Compound  Space group  Method  Result
Tl5Te2Br  I4/mcm  r²SCAN+rVV10  K/μ 1.95; longitudinal sound velocity v_L 2.23 km/s; transverse wave speed c_T 1.23 km/s; mean sound speed 1.37 km/s; Θ_D 128 K; minimum lattice thermal conductivity 0.26 W m-1 K-1
tetragonal Am2RaS5Zn  I4/mcm, no. 140  r2SCAN meta-GGA  magnetic moment on the americium atom 5.89 Bohr magnetons